First-principles data

yttrium zirconium copper silicide (YZr₂Cu₄Si₄) (Immm, orthorhombic); r²SCAN; zz component of the Y electric-field-gradient tensor in its principal axis system 1.11 ×10²¹ V/m²; EFG asymmetry parameter η at the Y site 0.30; zz component of the Zr electric-field-gradient tensor in its principal axis system 3.75 ×10²¹ V/m²; EFG asymmetry parameter η at the Zr site 0.37; unsigned quadrupole coupling constant (QCC) of Zr 15.9 MHz; highest-frequency Zr NQR line 4.66 MHz
barium lead oxide (BaPb₃O₄) (P6̄2c, hexagonal); r²SCAN; in-plane (ab) hole effective mass 1.1 m₀; hole mass parallel to the c-axis 2.0 m₀
NaCl-type ytterbium(II) sulfide; vdW-DF2; lattice parameter a 5.748 Å [measured: a = 5.68 Å]
barium tin fluoride (BaSn₂F₁₁) (Cmmm, orthorhombic); r²SCAN; valence band edge splitting ΔE_v between spin channels 0.00 eV; onset of opposite-spin states above the bottom of the conduction band 3.46 eV
Mn2Fe4CoNi5 (Pmm2); PBEsol; volume per atom 10.6 Å³/atom
hafnium zirconium phosphide (HfZr₅P₆) (C2/m, monoclinic); r²SCAN; C44 120 GPa; C55 119 GPa; C66 87.5 GPa; C15 -46.0 GPa; C25 45.9 GPa; C35 -0.2 GPa
AlBP₂ (Pmn2₁, orthorhombic); HSE06; computed smallest direct gap 1.372 eV
Cr2As (P-62m); r²SCAN; shear modulus 52.5 GPa; modulus of elasticity 132 GPa; Poisson's coefficient ν 0.26; mass density 6.50 g/cm³; bulk modulus 89.7 GPa; A_U 0.26 [measured: Cr2As (P4/nmm): density 7.04 g/cm³]